Simulation summary

r²SCAN+rVV10 predicts that Fr2CaCl4 (I4/mmm) has a Fr-site V_zz of -3.94 ×10²¹ V/m², an asymmetry parameter η of the Fr EFG tensor of 0.00, a Ca-site V_zz of -0.46 ×10²¹ V/m², an asymmetry parameter η of the Ca EFG tensor of 0.00, an abs(C_Q) for Ca of 0.454 MHz and a highest pure quadrupole resonance frequency of calcium of 0.097 MHz.